Simulation summary

- CrMoO4 (space group C2/m, monoclinic): r²SCAN+U cell volume V 294.5 Å³, number of atoms in the cell 24